First-principles data

According to r²SCAN, BeGeF₆ (R3̄, No. 148) has a unit cell volume (hexagonal axes, Z = 3) of 235.0 Å³.

According to B3LYP, Mg₂SnGeN₄ (I4̄, No. 82) has a volume of the unit cell of 208.6 Å³ and a number of formula units Z of 2.